MnFe4Zn (P-3m1); r2SCAN + SOC; spin-only magnetisation: 2.15 T
Sn<sub>2</sub>Zn<sub>3</sub>SiP<sub>6</sub> (C2); GGA-PBEsol; formation enthalpy: -0.22 eV atom⁻¹
C17H14BrNO4 (P-1); r2SCAN+rVV10; hull distance: 262 meV atom⁻¹; cohesive energy per atom: 5.10 eV atom⁻¹; crystal density: 1.75 g/cm³
K2NiF4-type VSr<sub>2</sub>O<sub>4</sub>; SevenNet-l3i5 (machine-learned potential); lowest zone-center optical phonon frequency (negative if imaginary): 99.56 1/cm
half-Heusler IrHfAs (F-43m); r2SCAN meta-GGA; optical reflectivity R at 450 nm: 45 %; optical reflectivity R at 550 nm: 43 %; optical reflectivity R at 633 nm: 40 %; optical reflectivity R at 650 nm: 40 %
gadolinium osmium aluminum boride (GdOs<sub>2</sub>Al<sub>2</sub>B) (P4/mmm); r2SCAN meta-GGA; unscreened Drude plasma energy: 3.52 eV; lowest of the three principal unscreened plasma energies: 3.32 eV; lowest plasmon energy ħω_pl: 15.24 eV; solar absorptivity of the opaque material: 52 %; visible light transmission (VLT) through a 10 nm film: 38 %; bandwidth of hyperbolic dispersion: 0.00 eV
LaInS2 (R-3m), at 1.5 GPa; r2SCAN meta-GGA; harmonic average of the effective mass of holes over crystal directions: 0.371 m0
intermetallic Sc<sub>3</sub>Ag<sub>2</sub>Zn<sub>3</sub> (P-62m); r2SCAN meta-GGA; mean Bader charge on scandium atoms: 1.55 e; mean Bader charge on silver atoms: -1.38 e; mean Bader charge on zinc atoms: -0.63 e
blödite (Na<sub>2</sub>Mg(SO<sub>4</sub>)<sub>2</sub>·4H<sub>2</sub>O); r2SCAN meta-GGA; K/μ: 1.66; compressional wave velocity: 5.48 km s⁻¹; sound velocity v<sub>T</sub> (shear mode): 3.17 km s⁻¹; mean sound velocity v<sub>m</sub>: 3.51 km s⁻¹; T<sub>D</sub>: 489 K; lower limit of lattice thermal conductivity: 1.4 W/m-K
potassium silver oxide (KAg<sub>3</sub>O<sub>2</sub>) (Ibam); HSE06 hybrid DFT; computed bandgap: 1.75 eV
cesium gold germanide (Cs<sub>3</sub>AuGe<sub>4</sub>) (Pmmn); r2SCAN + SOC (remark: The undoped crystal's own electrons and holes change the coefficient by 10 μV/K or more up to 10¹⁸ per cm³ at 900 K, and the second set's often at heavier doping and lower temperature too. Those values hang on the gap, and on giving electrons and holes the same relaxation time. r2SCAN usually makes a gap too narrow. HSE06 gives these bands a gap of 1.24 eV); undoped Seebeck coefficient α at 600 K (scattering rate ∝ DOS): -371 μV K⁻¹; undoped Seebeck coefficient α at 900 K (scattering rate ∝ DOS): -219 μV K⁻¹
zirconium titanium cobalt arsenide (Zr<sub>3</sub>Ti<sub>3</sub>CoAs<sub>2</sub>) (P-62m); r2SCAN meta-GGA; density of states at the Fermi level: 1.01 per eV per atom
intermetallic Ba<sub>3</sub>Pt<sub>2</sub>Au<sub>4</sub> (C2/m); r2SCAN meta-GGA; mean imaginary dielectric constant ε₂ due to interband transitions at wavelengths of 800 to 2500 nm: 6.7
intermetallic CoNi<sub>5</sub> (Cmmm); r2SCAN meta-GGA; second-order elastic constant C<sub>11</sub>: 298 GPa; second-order elastic constant C<sub>12</sub>: 181 GPa; second-order elastic constant C<sub>13</sub>: 172 GPa; second-order elastic constant C<sub>22</sub>: 295 GPa; second-order elastic constant C<sub>23</sub>: 187 GPa; second-order elastic constant C<sub>33</sub>: 292 GPa
TiFe<sub>3</sub>Bi<sub>3</sub>SrO<sub>12</sub> (R3); r2SCAN+U; formation enthalpy: -2.00 eV atom⁻¹
non-crystalline (Ga₂O₃)₀.₂₄₇(ZnO)₀.₃₈₇(SnO₂)₀.₂₈(Al₂O₃)₀.₀₈₇; r2SCAN+rVV10 (remark: a learned potential made the glass; this method failed its lab check; its conductivities tend to be low); k<sub>AF</sub> (T = 600 K): 0.907 W/m-K